Calculated properties

| crystal | symmetry | functional | result |
|---|---|---|---|
| calcium gallium germanide CaGaGe3 | P2_1/m | r²SCAN | electron occupation of the 4p subshell per germanium atom 3.0; occupied Ge 4p band center relative to the Fermi level -3.35 eV |
| hafnium vanadium sulfide Hf2VS4 | C2/m | r²SCAN | electron occupation of the 5d subshell per hafnium atom 3.0; electron occupation of the 3d subshell per vanadium atom 3.8; occupied V 3d band center relative to the Fermi level -2.27 eV; electron occupation of the 3p subshell per sulfur atom 4.6; occupied S 3p band center relative to the Fermi level -4.93 eV |
| LiAc2NpS6 | P21/c | r²SCAN | electron occupation of the 3p subshell per sulfur atom 4.6; DOS-weighted average of E − E_VBM over occupied S 3p states -1.91 eV |
| ordered Ba4.5Ca1.5La2Fe4O15 | P1 | r²SCAN+U | electron occupation of the 5p subshell per barium atom 5.9; DOS-weighted average of E − E_VBM over occupied Ba 5p states -11.27 eV; electron occupation of the 5d subshell per lanthanum atom 1.3; DOS-weighted average of E − E_VBM over occupied La 5d states -2.80 eV; electron occupation of the 4f subshell per lanthanum atom 0.2; DOS-weighted average of E − E_VBM over occupied La 4f states -1.85 eV |
| Hf-Zr-Mo-Zn compound HfZrMoZn | P4mm | r²SCAN | electron occupation of the 5d subshell per hafnium atom 3.2; occupied Hf 5d band center relative to the Fermi level -1.76 eV; electron occupation of the 4d subshell per zirconium atom 3.2; occupied Zr 4d band center relative to the Fermi level -1.67 eV; electron occupation of the 4d subshell per molybdenum atom 5.5; occupied Mo 4d band center relative to the Fermi level -1.56 eV |
| calcium aluminum nitride Ca6AlN5 | P6_3/mcm | r²SCAN | electron occupation of the 3p subshell per aluminum atom 1.1; DOS-weighted average of E − E_VBM over occupied Al 3p states -2.34 eV; electron occupation of the 2p subshell per nitrogen atom 4.8; DOS-weighted average of E − E_VBM over occupied N 2p states -1.04 eV |
| C3H8O6P2Zn | P21/c | r²SCAN+rVV10 | electron occupation of the 3p subshell per phosphorus atom 1.3; DOS-weighted average of E − E_VBM over occupied P 3p states -5.19 eV; electron occupation of the 2p subshell per oxygen atom 5.1; DOS-weighted average of E − E_VBM over occupied O 2p states -2.92 eV |
| cesium iron scandium fluoride CsFeScF6 | C2 | r²SCAN+U | electron occupation of the 2p subshell per fluorine atom 5.7; DOS-weighted average of E − E_VBM over occupied F 2p states -5.01 eV |
| palladium rhodium telluride PdRh5Te8 | F-43m | r²SCAN | electron occupation of the 5p subshell per tellurium atom 4.0; occupied Te 5p band center relative to the Fermi level -3.57 eV |
| Sc10Ge3As3 | P-62m | r²SCAN | electron occupation of the 3d subshell per scandium atom 1.9; occupied Sc 3d band center relative to the Fermi level -1.90 eV; electron occupation of the 4s subshell per germanium atom 1.4; occupied Ge 4s band center relative to the Fermi level -8.91 eV; electron occupation of the 4p subshell per germanium atom 3.4; occupied Ge 4p band center relative to the Fermi level -2.61 eV |
| actinium tin ruthenium oxide AcSnRuO6 | P-31c | r²SCAN | electron occupation of the 6d subshell per actinium atom 0.9; DOS-weighted average of E − E_VBM over occupied Ac 6d states -3.13 eV; electron occupation of the 5f subshell per actinium atom 0.4; DOS-weighted average of E − E_VBM over occupied Ac 5f states -2.56 eV; electron occupation of the 5s subshell per tin atom 0.6; DOS-weighted average of E − E_VBM over occupied Sn 5s states -6.33 eV |
| calcium titanium rhodium boride Ca2TiRh5B2 | P4/mbm | r²SCAN | electron occupation of the 3d subshell per titanium atom 2.7; occupied Ti 3d band center relative to the Fermi level -2.19 eV; electron occupation of the 4d subshell per rhodium atom 8.4; occupied Rh 4d band center relative to the Fermi level -2.82 eV; electron occupation of the 2p subshell per boron atom 2.5; occupied B 2p band center relative to the Fermi level -4.12 eV |